In(NH3)3Cl3 [P-1]
functional: r2SCAN+rVV10
volume of the unit cell: 370.9 Å³
number of formula units Z: 2

ThAl3 [P63/mmc]
functional: r2SCAN
volume of the unit cell (8 atoms): 169.6 Å³

Lu7GeNb7WO32 [P2]
functional: r2SCAN
volume of the unit cell: 570.7 Å³
number of formula units Z: 1

Al2Sn2Se3S [Fmm2]
functional: r2SCAN
volume of the unit cell: 824.5 Å³
number of formula units Z: 4

MgZnSe2 [Cmmm]
functional: WC
volume of the unit cell: 416.8 Å³
number of formula units Z: 4

gamma-MoC [P-6m2]
functional: r2SCAN
volume of the unit cell: 20.75 Å³
number of atoms in the cell: 2

CsMgTeF [P-42m]
functional: r2SCAN+rVV10
volume of the unit cell: 524.5 Å³
number of formula units Z: 4

La3GaO [Pm-3m]
functional: HSE06
volume of the unit cell (Z = 1): 125.2 Å³

IrGaAl4 [I41/amd]
functional: PET-OMAD-S (machine-learned potential)
volume of the unit cell (24 atoms): 418.9 Å³
volume per atom: 17.45 Å³

γ-germanium nitride
functional: LDA
volume of the unit cell: 538.8 Å³
number of formula units Z: 8
volume per atom: 9.622 Å³

ZrOsCoGa [F-43m]
functional: PBEsol
volume of the unit cell (Z = 4): 232.7 Å³

LiLuO2 [Pca21]
functional: r2SCAN
volume of the unit cell: 177.3 Å³
number of formula units Z: 4
volume per atom: 11.08 Å³

hafnium titanate (HfTiO4) [Pc]
functional: PBE
volume of the unit cell (12 atoms): 132.2 Å³

trigonal Te [P3121]
functional: PBE+D4
volume of the unit cell: 96.02 Å³
number of atoms in the cell: 3

V4OF11 [P-1]
functional: r2SCAN+U
volume of the unit cell: 401.0 Å³
number of formula units Z: 2

SnPtS2Se2 [P2/m]
functional: r2SCAN+D3(BJ)-ATM
remark: doubtful: it relaxed to a cell whose proportions differ from the given one's by over 8%
volume of the unit cell (Z = 1): 137.3 Å³

Cu3Ag [P63/mmc]
functional: MACE-MPA-0 (machine-learned potential)
volume of the unit cell: 108.7 Å³
number of atoms in the cell: 8

beryllium fluoride (BeF2) [Fm-3m]
functional: PBE
volume of the unit cell (Z = 4): 95.24 Å³

YPd2Sn [Fm-3m]
functional: HSE06
volume of the unit cell: 307.8 Å³
number of formula units Z: 4

TaVH [Cm]
functional: optB88-vdW
volume of the unit cell: 68.13 Å³
number of formula units Z: 2

Ca5Sb2 [C2/c]
functional: r2SCAN+rVV10
volume of the unit cell: 941.4 Å³
number of atoms in the cell: 28
volume per atom: 33.62 Å³

CaLa2TiO6 [R-3]
functional: HSE06
volume of the unit cell (hexagonal axes): 406.9 Å³
number of atoms in the cell: 30
volume per atom: 13.56 Å³

CrGe3 [Pmma]
functional: r2SCAN
volume of the unit cell (40 atoms): 817.6 Å³

K2VCl5Br [I4mm]
functional: PET-OMat-S (machine-learned potential)
volume of the unit cell: 510.3 Å³
number of atoms in the cell: 18
volume per atom: 28.35 Å³

Rb4SnO3 [P-1]
functional: PBE
volume of the unit cell (16 atoms): 438.6 Å³
volume per atom: 27.41 Å³

magnesium indium selenide (MgIn2Se4) [P21/m]
functional: r2SCAN
volume of the unit cell: 394.5 Å³
number of formula units Z: 2

cubic antiperovskite Ca3GeO [Pm-3m]
functional: AM05
volume of the unit cell: 102.8 Å³
number of atoms in the cell: 5
volume per atom: 20.55 Å³

Hg2TeSe [R3m]
functional: r2SCAN+rVV10
volume of the unit cell (hexagonal axes): 382.1 Å³
number of formula units Z: 3

wurtzite cadmium selenide [P63mc]
functional: PBEsol
volume of the unit cell: 112.1 Å³
number of formula units Z: 2

Fe5Pt4Mn [P4/mmm]
functional: PET-OMat-S (machine-learned potential)
volume of the unit cell (10 atoms): 134.4 Å³

Ca2SnO4 [Cmce]
functional: r2SCAN
volume of the unit cell (28 atoms): 379.4 Å³
volume per atom: 13.55 Å³

Gd4C2Cl5 [Immm]
functional: r2SCAN+rVV10
volume of the unit cell (Z = 2): 471.0 Å³
volume per atom: 21.41 Å³